Calculated properties

Crystal	Symmetry	Functional	Vibrational Helmholtz energy A_vib at 50 K [meV per atom]	Vibrational Helmholtz energy A_vib at 100 K [meV per atom]	Vibrational Helmholtz energy A_vib at 200 K [meV per atom]	Vibrational Helmholtz energy A_vib at 298 K [meV per atom]	Vibrational Helmholtz energy A_vib at 600 K [meV per atom]	Vibrational Helmholtz energy A_vib at 1000 K [meV per atom]
BaAuS₆	P1̄	r²SCAN+rVV10	36	31	10	-20	-155	-393
Nd3NiAlS7	P63	r²SCAN	38	35	18	-8	-131	-353
columbite-type NiV2O6	Pbcn	r²SCAN+U	76	75	69	56	-17	-168
Ni₂P₅O₁₅	P2/c	r²SCAN+U	95	93	86	72	0.0	-146
3R-zirconium dichloride	-	r²SCAN+rVV10	40	38	25	2	-111	-319
BeTe	F-43m	r²SCAN	52	48	34	11	-98	-300
Zn₄P₆N₁₂Se	I4̄3m	r²SCAN	101	100	94	83	19	-116
BaI₂·2H₂O	C2/c	r²SCAN	153	149	132	107	2	-185